Computed values

Within HSE06, C 1s core electrons in C3Sc4 (I-43d, #220) is found to have a core-level binding energy referenced to the VBM of 281.01 eV. Within HSE06, Se 3d5/2 core electrons in ordered ZnSe0.5S0.5 (R3m, #160) is found to have a core-level binding energy referenced to the VBM of 52.56 eV. Ga 2p core electrons in GaGd3O6 (Cmc2_1, #36) (reference: gallium, in space group 64) was studied in r2SCAN, where its core-level binding energy referenced to the VBM equals 1115.15 eV, its core-level ΔE_b equals -1.25 eV, its initial-state contribution to the core-level shift equals -3.17 eV and its core-hole screening contribution to the binding energy shift equals 1.92 eV. The Te 3d5/2 core level of Bi2TeO6 (Cmce) was studied in HSE06, where its core-level binding energy referenced to the VBM equals 571.34 eV. The Sr 3d5/2 core level of Sr3CaO4 (Cmmm) was studied in HSE06, where its core-level binding energy referenced to the VBM equals 129.14 eV. Within r2SCAN, Se 3d core electrons in Cu2Ga2S3Se (C2, #5) (reference: 2H-NbSe2, in space group 194) is found to have a core-level binding energy referenced to the VBM of 54.48 eV, a core-level ΔE_b of 1.38 eV, an initial-state contribution to the core-level shift of 0.70 eV and a core-hole screening contribution to the binding energy shift of 0.68 eV. The S 2p3/2 core level of MgCd2Se2S (Cmc21) was studied in HSE06, where its core-level binding energy referenced to the VBM equals 160.02 eV. Within r2SCAN, Zn 2p core electrons in BaO7Si2Zn2 (Cmcm, #63) (reference: zinc, in space group 194) is found to have a core-level binding energy referenced to the VBM of 1019.75 eV, a core-level ΔE_b of -2.05 eV, an initial-state contribution to the core-level shift of -4.63 eV and a core-hole screening contribution to the binding energy shift of 2.58 eV.